r²SCAN+rVV10 with HSE06 band edges predicts that substitutional Li on the Mg site in rhombohedral Mg2BrCl3 (space group #166) (site 3a at 0 0 0, in the growth that favours it most) (remark: further charges may be stable) has a charge-state 0 formation energy (EF at the VB maximum) of 2.04 eV and a charge-state -1 formation energy (EF at the VB maximum) of 3.55 eV.
r²SCAN+rVV10 with HSE06 band edges predicts that antisite Cu on the As sublattice in monoclinic CuAsO4 (space group #12) (in equilibrium with the phases into which the crystal would decompose) has a charge-state -1 formation energy (EF at the VB maximum) of 3.21 eV.
r²SCAN with HSE06 band edges predicts that substitutional P on the Si site in tetragonal Na5Nd4Si4O16F (space group #82) (in the growth that favours it most) has a charge-state +1 formation energy (EF at the VB maximum) of -3.75 eV and a charge-state -1 formation energy (EF at the VB maximum) of 7.29 eV.
r²SCAN+rVV10 with HSE06 band edges predicts that substitutional Si on the As site in orthorhombic Sr3SnAs4 (space group #62) (site 8d at 0.13 0.53 0.96, in the growth that favours it most) has a charge-state +1 formation energy (EF at the VB maximum) of 1.65 eV, a charge-state 0 formation energy (EF at the VB maximum) of 1.75 eV and a charge-state -1 formation energy (EF at the VB maximum) of 2.05 eV.
r²SCAN with HSE06 band edges gives a missing Cu atom in tetragonal CuHg2BS4 (space group #82) (in the growth that favours it most) a charge-state +1 formation energy (EF at the VB maximum) of 1.45 eV, a charge-state 0 formation energy (EF at the VB maximum) of 0.89 eV and a charge-state -1 formation energy (EF at the VB maximum) of 0.92 eV.
r²SCAN with HSE06 band edges predicts that antisite In on the Cu sublattice in orthorhombic CuInZrSe3 (space group #63) (in the growth that favours it most) (remark: further charges may be stable) has a charge-state +2 formation energy (EF at the VB maximum) of 0.03 eV, a charge-state +1 formation energy (EF at the VB maximum) of 0.80 eV and a charge-state 0 formation energy (EF at the VB maximum) of 1.59 eV.
r²SCAN with HSE06 band edges predicts that substitutional F on the O site in monoclinic NaCaSiO3(OH) (space group #4) (site 2a at 0.18 0.0 0.8, in the growth that favours it most) has a charge-state +1 formation energy (EF at the VB maximum) of -1.59 eV and a charge-state -1 formation energy (EF at the VB maximum) of 6.80 eV.
r²SCAN with HSE06 band edges predicts that O vacancy in Sr2SnO4 (space group Cmce) (site 8f at 0 0.16 0.05, in the growth that favours it most) (remark: further charges may be stable) has a charge-state +2 formation energy (EF at the VB maximum) of -4.31 eV, a charge-state +1 formation energy (EF at the VB maximum) of -1.23 eV and a charge-state 0 formation energy (EF at the VB maximum) of 1.74 eV.
r²SCAN with HSE06 band edges gives antisite Ge on the Zn sublattice in tetragonal Zn2GeSiN4 (space group #82) (site 2a at 0 0 0, in equilibrium with the phases into which the crystal would decompose) a charge-state +2 formation energy (EF at the VB maximum) of -2.89 eV and a charge-state 0 formation energy (EF at the VB maximum) of 4.06 eV.
r²SCAN with HSE06 band edges predicts that interstitial V in InVO4 (space group Cmcm) (in the growth that favours it most) has a charge-state +5 formation energy (EF at the VB maximum) of -8.94 eV, a charge-state +4 formation energy (EF at the VB maximum) of -8.02 eV, a charge-state +3 formation energy (EF at the VB maximum) of -5.58 eV, a charge-state +2 formation energy (EF at the VB maximum) of -3.78 eV and a charge-state +1 formation energy (EF at the VB maximum) of -1.22 eV.
r²SCAN with HSE06 band edges predicts that Te on O's site in La2O2Te (space group I4/mmm) (in the growth that favours it most) has a charge-state +2 formation energy (EF at the VB maximum) of 4.17 eV, a charge-state +1 formation energy (EF at the VB maximum) of 4.42 eV and a charge-state 0 formation energy (EF at the VB maximum) of 4.73 eV.
r²SCAN+rVV10 with HSE06 band edges predicts that a missing Zn atom in cubic Hg3ZnS4 (space group #215) (in the growth that favours it most) (remark: further charges may be stable) has a charge-state +4 formation energy (EF at the VB maximum) of -0.18 eV, a charge-state +3 formation energy (EF at the VB maximum) of 0.36 eV, a charge-state +2 formation energy (EF at the VB maximum) of 0.53 eV, a charge-state +1 formation energy (EF at the VB maximum) of 1.40 eV, a charge-state 0 formation energy (EF at the VB maximum) of 1.63 eV and a charge-state -2 formation energy (EF at the VB maximum) of 2.79 eV.